Calculated properties

When Mn3Pd4 [C2/m] is calculated with HSE06 hybrid DFT (remark: not the ground state), the volume of the conventional unit cell (14 atoms) is 220.0 Å³ and the volume per atom is 15.72 Å³.